## Rb3AlP2 (rubidium aluminum phosphide) (No. 72)
r2SCAN+rVV10 results
energy above hull: 12 meV/atom
cohesive energy: 2.82 eV/atom
density: 3.06 g/cm³

## Ta2Te2Se (No. 12)
r2SCAN+rVV10 results
reflectance (450 nm): 39 %
reflectance (550 nm): 39 %
reflectance (633 nm): 37 %
reflectance (650 nm): 36 %

## MnNi6In (P4/mmm)
r2SCAN meta-GGA results
states at the Fermi level: 0.55 per eV per atom

## Na2Ti(BO3)2 (No. 12)
r2SCAN shifted to the HSE06 gap results
onset of direct absorption at 1 per μm: 4.54 eV
computed onset above band gap: 0.43 eV
onset of direct absorption at 10 per μm: 4.71 eV
direct absorption at 589 nm: 0.00 per μm
efficiency of an ideal solar cell 0.5 μm thick by direct absorption: 0.0 %

## Ba2ZnAsN (No. 11)
r2SCAN+SOC results
remark: The undoped crystal's own electrons and holes change the coefficient by 10 μV/K or more up to 10¹⁸ per cm³ at 900 K, and the second set's often at heavier doping and lower temperature too. Those values hang on the gap, and on giving electrons and holes the same relaxation time. r2SCAN usually makes a gap too narrow. HSE06 gives these bands a gap of 1.31 eV
undoped carriers of each sign (600 K): 2.6e+16 per cm³
undoped carriers of each sign (900 K): 8.1e+17 per cm³

## Cu2PdCl4 (I4/m)
r2SCAN meta-GGA results
electron effective mass: 4.20 m_e

## Mn-Cu compound MnCu7 (No. 225), migration of the Cu interstitial, path: the easiest
r2SCAN on a learned potential's paths results
migration barrier: 0.09 eV

## Ag-In-Ga compound Ag6InGa (No. 123)
r2SCAN meta-GGA results
bulk modulus: 94 GPa

## FrCuScF6 (francium copper scandium fluoride) (No. 74)
r2SCAN meta-GGA results
nearest neighbours (Cu–F): 1.89 Å
nearest neighbours (Sc–F): 2.00 Å
nearest neighbours (Fr–F): 3.20 Å

## Ba2FeSbSe5 (Pnma)
r2SCAN+rVV10 results
shear modulus: 17.3 GPa
Young's modulus: 43.7 GPa
Poisson ratio: 0.26
density: 5.30 g/cm³
hydrostatic bulk modulus: 30.5 GPa
universal anisotropy index: 0.74

## Rb2K2OI2 (I4/mmm), F on O's site
r2SCAN+rVV10 with HSE06 band edges results
remark: further charges may be stable
transition level above valence band (+1/0): 2.30 eV
transition level below conduction band (+1/0): 0.14 eV

## Al2Si2O5(OH)4 (No. 1), free carriers (electrons)
HSE06+SOC results
highest power factor over relaxation time (300 K): 2.9 ×10¹⁰ W/(m K² s)
highest power factor over relaxation time (600 K): 8.0 ×10¹⁰ W/(m K² s)
highest power factor over relaxation time (900 K): 15 ×10¹⁰ W/(m K² s)